Q: What does r²SCAN give for Zr$_4$CuGe [P4/mcc]?
A: The mass that the first step takes up as H2 is 0.52 %.